| formula | symmetry | functional | result |
|---|---|---|---|
| BaMgFe4O7 | Cc | DFT-HSE06 | largest atomic magnetic moment 3.73 μB; μ_0M 0.56 T; energy by which FM order is favored over the best competing order -94 meV per magnetic atom |
| tetragonal Co2Ni5Al intermetallic | I4/mmm | DFT-r2SCAN | largest atomic magnetic moment 2.01 μB; μ_0M 0.82 T; abs(P(E_F)) 56 %; energy by which FM order is favored over the best competing order 9 meV per magnetic atom |